Calculated properties

formula  symmetry  case  functional  remark  result  measured
CsRbY2Se4  P-6m2  -  GGA-PBEsol  -  lowest ω_opt(Γ) (< 0 if imaginary) 36.37 cm^-1; mean electronic dielectric constant ε∞ 5.747; directionally averaged lattice thermal conductivity κL at 300 K 2.379 W/m·K; κL (⊥ c, 300 K) 2.954 W/m·K; lattice thermal conductivity parallel to c (300 K) 1.229 W/m·K; average κL at 300 K (isotopically pure) 2.397 W/m·K  -
CaSn2Se3  P-3m1  -  PET-OMAD-S (machine-learned potential)  -  lowest ω_opt(Γ) (< 0 if imaginary) 50.98 cm^-1; directionally averaged lattice thermal conductivity κL at 300 K 1.364 W/m·K; κL (⊥ c, 300 K) 1.382 W/m·K; lattice thermal conductivity parallel to c (300 K) 1.326 W/m·K; average κL at 300 K (isotopically pure) 1.372 W/m·K  -
Sr2YNbO6  P21/c  neutral Nb vacancy, Nb-rich  r²SCAN  -  unrelaxed defect formation energy 19.26 eV; change in total magnetic moment 1 Bohr magnetons  -
cubic BaNiO₆SrW  F4̄3m  -  r²SCAN+U  -  atomic volume 12.8 Å^3/atom  -
C4H4CuN3O3  Pnma  -  r²SCAN+rVV10  -  hole effective mass along the a axis 3.3 m₀; m*h,b 16 m₀; hole eff. mass (c direction) 19 m₀  -
monoclinic Ba₇Bi₄O (barium bismuth oxide)  C2/m  -  r²SCAN + SOC  The undoped crystal's own electrons and holes change the coefficient by 10 μV/K or more up to 10¹⁸ per cm³ at 600 K and up to 10¹⁹ at 900 K, and the second set's often at heavier doping and lower temperature too. Those values, of which some even have their sign reversed, hang on the gap, and on giving electrons and holes the same relaxation time. r2SCAN usually makes a gap too narrow. HSE06 gives these bands a gap of 1.09 eV  Seebeck coefficient S (undoped, DOS scattering, 600 K) -663 uV/K; Seebeck coefficient S (undoped, DOS scattering, 900 K) -474 uV/K  -
rhombohedral AsBaBrSr  R3m  -  r²SCAN+rVV10  -  hull distance 7 meV/atom; atomisation energy per atom 4.04 eV/atom; density ρ 4.47 g/cm³  -
orthorhombic S₂SeY₃  Immm  -  r²SCAN  -  visible light transmittance of a 10 nm film 76 %; width of the hyperbolic frequency range 0.00 eV; average imaginary part of the interband relative permittivity (800–2500 nm) 16  -
monoclinic AlIn₅P₃Sb₃  Cm  neutral V_P center (site 2 of 3), relative to the pure elements, supercell of 36 atoms  GGA-PBEsol  doubtful  formation energy 1.76 eV  -
monoclinic S₄SiSn₂  P2₁/m  -  r²SCAN+rVV10  -  density ρ 3.87 g/cm³  S4SiSn2 (monoclinic, P21/c): density 3.869 g/cm³ (X-ray density)
tetragonal YRhBi₂ intermetallic  P4/nmm  -  HSE06  -  maximum absolute local magnetic moment on Rh (atomic-sphere integration) 0.59 Bohr magnetons  -
tetragonal Rh₂Pd intermetallic  I4/mmm  (100) facet, thickness t = 6.7 Å  GGA-PBEsol  -  γ_surf 2.53 J m⁻²  -
orthorhombic ordered As₂Te₁.₅S₁.₅  Pmc2₁  -  HSE06+D3  -  atomic volume 23.3 Å^3/atom  -
a-B₁₁C₄₆N₈Si₃₅ (mass density 2.866 g cm⁻³)  -  -  r²SCAN+rVV10  a learned potential made the glass  pressure -1.7 GPa  -
SrAu6In2Al2  C2/m  -  r²SCAN  -  interband contribution to ε2 at 3 eV 8.6; interband contribution to ε2 at 5 eV 4.5  -
A15 InNb₃  -  +2% equibiaxial strain in (001), other strain components zero  GGA-PBEsol  -  DOS within ~0.2 eV of EF 1.609 states/eV per atom; strain energy 15.03 meV/atom; average in-plane stress (tensile positive) 6.693 GPa  -